crystal & symmetry & system & functional & result \\
\hline
silver tantalum oxide (AgTa$_3$O$_8$) & Ibam & - & r2SCAN shifted to the HSE06 gap & E$_{onset}$ (direct absorption, α = 1/μm) 3.84 eV; theoretical absorption threshold measured from the band-gap energy 0.13 eV; E$_{onset}$ (direct absorption, α = 10/μm) 4.55 eV; direct contribution to the absorption coefficient at 589 nm 0.00 per μm; photovoltaic efficiency limit of a 0.5 μm film from direct optical transitions 0.2 % \\
CsAs$_2$Se$_3$ & Pnma & antimony-for-selenium substitution (Sb$_{Se}$), Wyckoff position 4c at (0.09, 0.25, 0.59) & r2SCAN+rVV10 with HSE06 band edges & no-phonon line energy for electron trapping by the defect in charge state 0 1.23 eV; relaxation energy E$_{rel}$ (electron capture, initial charge 0) 0.27 eV; ⟨ħω⟩ (e⁻ capture, initial q = 0) 18 meV; lower-bound estimate of the Huang–Rhys parameter S for electron trapping in charge state 0 15.0; classical nonradiative multiphonon (NMP) barrier for electron capture in charge state 0 0.84 eV; luminescence band maximum for radiative capture of an electron by the defect with charge 0 0.96 eV \\